Computed values

According to derived from HSE06, and from the study of self-trapping (r2SCAN, with the carrier's self-interaction removed), with any spin-orbit correction, orthorhombic lead hafnium oxide PbHf2O6 [Pbcn] has a calculated electron polaron level relative to the valence band maximum, with any spin-orbit correction to E_g of 2.21 eV.
According to derived from HSE06, and from the study of self-trapping (r2SCAN, with the carrier's self-interaction removed), with any spin-orbit correction, orthorhombic lutetium molybdate has a calculated electron polaron level relative to the valence band maximum, with any spin-orbit correction to E_g of 3.66 eV.